## Ag2NiGeS4 (P1, No. 1)
DFT (r2SCAN) results
energy above hull: 16 meV/atom
cohesive energy: 3.59 eV/atom
density: 4.74 g/cm³

## RbPO2F2 (Pnma, No. 62)
DFT (r2SCAN) results
density: 3.09 g/cm³
energy above competing phases: -2 meV/atom
cohesive energy: 4.62 eV/atom

## Y3Mg3NiPt2 (P-62m)
DFT (r2SCAN) results
absorption of a small sphere in water (400 to 700 nm): 21 μm²/μm³
absorption of a small sphere in water (700 to 1350 nm): 6.4 μm²/μm³

## ScThI6 (P-31m, No. 162)
r²SCAN+rVV10 results
hole mass (in the ab plane): 12 m_e
hole mass (along c): 2.0 m_e

## Zr2Ti3Si4 (010) surface (P2_1/c, No. 14), 13.5 Å thin film
MACE-MPA-0 (machine-learned potential) results
surface energy: 2.29 J/m2

## AlPSe4 (P-42c)
r²SCAN+rVV10 and r²SCAN results
mean longitudinal polar phonon: 35 meV

## Y(SeO4)F (C2/m, No. 12), at T = 300 K
DFT (r2SCAN) results
median speed (heat carriers): 2.7 km/s

## H2CdF4 (C2/m, No. 12), same cell size and shape as H2HgF4
HSE06+BSE results
binding energy of the lowest direct exciton: 1.636 eV
energy of the lowest bright exciton: 4.941 eV
refractive index at 589 nm with excitons: 1.536

## YPd4Au8 (I4/mmm, No. 139)
DFT (r2SCAN) results
formation energy: -0.29 eV/atom

## CaAuAs (P6_3/mmc, No. 194)
DFT (r2SCAN) results
remark: metallic, and in good metals electrons carry most of the heat
bulk over shear modulus: 2.15
longitudinal sound speed: 3.81 km/s
transverse sound speed: 2.04 km/s
mean sound speed: 2.28 km/s
Debye temperature: 241 K
minimum lattice thermal conductivity: 0.55 W/(m K)

## In2Al5As4P3 (R3m, No. 160), at p = 1 GPa
hybrid DFT (HSE06) results
computed smallest direct gap: 1.938 eV

## Sr3Pd2As3 (010) surface (Cmcm, No. 63), 11.2 Å thin film
MS1 results
work function: 3.17 eV

## MgCdTe2 (I-42d, No. 122)
r²SCAN+rVV10 results
volume: 34.0 Å³/atom

## CoNbTe2 (P3m1, No. 156)
r²SCAN+rVV10 results
electrons per atom (filled shells, Co 3d): 8.0
band centre from the valence band top (filled shells, Co 3d): -1.90 eV
electrons per atom (filled shells, Nb 4d): 4.3
band centre from the valence band top (filled shells, Nb 4d): -2.71 eV
electrons per atom (filled shells, Te 5s): 1.8
band centre from the valence band top (filled shells, Te 5s): -11.59 eV

## La2ZnVO6 (R-3), Cu substituting for Zn, 1 in 4
r²SCAN+D3(BJ)-ATM results
net spin moment of the cell: 3 μB
largest spin moment on one atom: 0.750 μB

## LiYSiO4 (P2_1/c, No. 14)
DFT (r2SCAN) results
rms displacement along one axis at 0 K (Li): 0.083 Å
rms displacement along one axis at 0 K (Y): 0.035 Å
rms displacement along one axis at 0 K (Si): 0.041 Å
rms displacement along one axis at 0 K (O): 0.055 Å